Calculated properties

- chalcopyrite CuBS2: ensemble Monte Carlo (on r2SCAN's valleys corrected by HSE06) drift velocity of electrons in an electric field of 100 kV/cm 1.46 10⁷ cm/s
- OsAsP in No. 10: ensemble Monte Carlo (on r2SCAN's valleys corrected by HSE06) drift velocity of electrons in an electric field of 100 kV/cm 0.93 10⁷ cm/s